Calculations on a Cu self-interstitial in sulvanite-type Cu3S4Ta with HSE06 yield a donor level (+/0) above E_v of 2.21 eV, a donor level (+/0) below E_c of 0.71 eV, an acceptor level (0/−) above E_v of 2.75 eV and an acceptor level (0/−) below E_c of 0.17 eV. Calculations on antisite Br on the O sublattice in BrHK2O in P2_1/m with HSE06 yield a donor level (+/0) above E_v of 3.56 eV, a donor level (+/0) below E_c of 1.62 eV, an acceptor level (0/−) above E_v of 3.72 eV and an acceptor level (0/−) below E_c of 1.46 eV. With DD-RSH-CAM, we obtain for substitutional N on the O site in double perovskite Ba2InO6Sb a donor level (+/0) above E_v of 2.31 eV, a donor level (+/0) below E_c of 1.56 eV, an acceptor level (0/−) above E_v of 3.37 eV and an acceptor level (0/−) below E_c of 0.50 eV. With DD-RSH-CAM, we obtain for substitutional N on the O site in O6SbSmSr2 in P2_1/c (4e Wyckoff site, (x, y, z) = (0.27, 0.69, 0.04)) (remark: further charges may be stable; 4f levels left out) a triple donor level (3+/2+) above E_v of 1.29 eV, a triple donor level (3+/2+) below E_c of 5.88 eV, a double donor level (2+/+) above E_v of 2.53 eV, a double donor level (2+/+) below E_c of 4.63 eV, a donor level (+/0) above E_v of 2.74 eV and a donor level (+/0) below E_c of 4.42 eV. With HSE06, we obtain for F on O's site in Rb2Bi2(SeO3)3F2 in Cm (site 2a at 0.94 0 0.42) (remark: further charges may be stable) a donor level (+/0) above E_v of 2.45 eV, a donor level (+/0) below E_c of 2.07 eV, an acceptor level (0/−) above E_v of 2.68 eV and an acceptor level (0/−) below E_c of 1.85 eV. Calculations on substitutional F on the O site in zinc scandium oxide ZnSc2O4 in Fd-3m with r2SCAN with HSE06 band edges yield a donor level (+/0) above E_v of 4.85 eV and a donor level (+/0) below E_c of 0.03 eV. Calculations on Ba on Ag's site in BaAg2O2 in I41/amd with r2SCAN with HSE06 band edges yield a transition level (+/−) above E_v of 2.81 eV. Calculations on antisite Ta on the Ag sublattice in silver tantalum oxide AgTaO3 in R-3c with HSE06 (remark: further charges may be stable) yield a donor level (+/0) above E_v of 3.37 eV and a donor level (+/0) below E_c of 0.00 eV. With HSE06, we obtain for substitutional La on the Ba site in barium zinc oxide BaZn2O3 in Immm a donor level (+/0) above E_v of 3.15 eV and a donor level (+/0) below E_c of 0.00 eV. With r2SCAN with HSE06 band edges, we obtain for substitutional Sb on the Ge site in Ge2In2O7 in Fd-3m (remark: further charges may be stable) a donor level (+/0) above E_v of 3.08 eV and a donor level (+/0) below E_c of 0.01 eV. With HSE06, we obtain for F on O's site in brookite TiO2 in Pbca (site 8c at 0.18 0.51 0.35) (remark: further charges may be stable) a donor level (+/0) above E_v of 3.73 eV and a donor level (+/0) below E_c of 0.14 eV. Calculations on an O-site vacancy in monoclinic HfO2 in P2_1/c (4e Wyckoff site, (x, y, z) = (0.43, 0.17, 0.66)) with HSE06 (remark: further charges may be stable) yield a double acceptor level (−/2−) above E_v of 5.63 eV and a double acceptor level (−/2−) below E_c of 0.09 eV. Calculations on a Cu-site vacancy in copper indium tungsten oxide CuInW2O8 in C2/c with r2SCAN with HSE06 band edges yield an acceptor level (0/−) above E_v of 0.09 eV. With DD-RSH-CAM, we obtain for an O self-interstitial in Bi14O36Se5 in C2 a donor level (+/0) above E_v of 1.79 eV, a donor level (+/0) below E_c of 2.95 eV, a transition level (0/2−) above E_v of 2.29 eV and a transition level (0/2−) below E_c of 2.45 eV. With HSE06, we obtain for an O-site vacancy complexed with substitutional Al on the Sn site in rutile O2Sn in P4_2/mnm (remark: at or just beyond a band edge in HSE06) a donor level (+/0) above E_v of 2.90 eV and a donor level (+/0) below E_c of -0.06 eV. With HSE06, we obtain for substitutional Al on the Hf site in hafnium vanadium oxide HfV2O7 in Pa-3 (remark: further charges may be stable) an acceptor level (0/−) above E_v of 0.86 eV and an acceptor level (0/−) below E_c of 3.29 eV. With PBE0, we obtain for Sb on Ge's site next to a vacancy of Ge in rutile GeO2 in P42/mnm (remark: the host may rearrange around Sb_Ge–v_Ge(+1); the host may rearrange around Sb_Ge–v_Ge(0)) a donor level (+/0) above E_v of 1.67 eV. Calculations on an O-site vacancy in monoclinic Dy2O3 (4i site at (0.03, 0, 0.66)) with r2SCAN with HSE06 band edges (remark: 4f levels left out) yield a double donor level (2+/+) above E_v of 3.67 eV, a double donor level (2+/+) below E_c of 1.89 eV, a donor level (+/0) above E_v of 4.33 eV, a donor level (+/0) below E_c of 1.23 eV, an acceptor level (0/−) above E_v of 5.11 eV and an acceptor level (0/−) below E_c of 0.45 eV. Calculations on Li on Si's site in Li2CdSiS4 in Pmn21 with r2SCAN with HSE06 band edges yield a triple donor level (3+/2+) above E_v of 0.52 eV, a triple donor level (3+/2+) below E_c of 3.35 eV, a double donor level (2+/+) above E_v of 0.70 eV, a double donor level (2+/+) below E_c of 3.17 eV, a transition level (+/−) above E_v of 1.67 eV and a transition level (+/−) below E_c of 2.19 eV. Calculations on N at an interstitial site complexed with a substitutional Sn dopant in Si with HSE06 yield a donor level (+/0) above E_v of 0.62 eV, a donor level (+/0) below E_c of 0.52 eV, an acceptor level (0/−) above E_v of 1.05 eV and an acceptor level (0/−) below E_c of 0.09 eV. With DD-RSH-CAM, we obtain for substitutional Cl on the S site in barium platinum sulfide BaPt2S3 in P4_12_12 (8b site (0.17, 0.26, 0.75)) a donor level (+/0) above E_v of 1.82 eV, a donor level (+/0) below E_c of 0.67 eV, an acceptor level (0/−) above E_v of 2.16 eV and an acceptor level (0/−) below E_c of 0.33 eV. Calculations on a S-site vacancy in copper magnesium gallium sulfide CuMg2GaS4 in I-42m with DD-RSH-CAM yield a transition level (2+/0) above E_v of 1.62 eV, a transition level (2+/0) below E_c of 2.34 eV, an acceptor level (0/−) above E_v of 3.80 eV, an acceptor level (0/−) below E_c of 0.16 eV, a double acceptor level (−/2−) above E_v of 3.95 eV and a double acceptor level (−/2−) below E_c of 0.01 eV. Calculations on Al vacancy in Al2Si2O7 in C2/c with r2SCAN with HSE06 band edges yield a triple acceptor level (2−/3−) above E_v of 3.56 eV and a triple acceptor level (2−/3−) below E_c of 3.63 eV. With HSE06, we obtain for interstitial La in La2WO6 in Pmn21 (remark: further charges may be stable) a triple donor level (3+/2+) above E_v of 3.42 eV, a triple donor level (3+/2+) below E_c of 0.92 eV, a double donor level (2+/+) above E_v of 4.12 eV and a double donor level (2+/+) below E_c of 0.22 eV.